Compound  Symmetry  System  Functional  Thermopower at n = 10¹⁹ cm⁻³ and T = 300 K within the constant scattering time approximation [uV/K]  Electron conductivity effective mass at 300 K and a carrier concentration of 10¹⁹ cm⁻³ [m₀]  Fermi surface complexity factor at an electron concentration of 10¹⁹ cm⁻³ and 300 K  Peak thermoelectric power factor (PF) for electrons at 300 K with a constant relaxation time of 10 fs [μW/(cm K²)]  n-type PF_max (best axis, 300 K, τ = 10 fs) [μW/(cm K²)]  n-type PF_best/PF_worst at 300 K and the optimal doping for the best axis
CaO  P63/mmc  temperature: 300, bands: hse06, doping: 19  Boltzmann transport at a constant relaxation time (r²SCAN's bands fitted to HSE06's, with spin-orbit coupling)  -350  0.64  3.7  11.9  13.3  1.2
Zr2Se3S3  Pm  temperature: 300, bands: hse06, doping: 19  Boltzmann transport at a constant relaxation time (r²SCAN's bands fitted to HSE06's, without spin-orbit coupling)  -350  0.56  4.4  14.5  25.5  23.9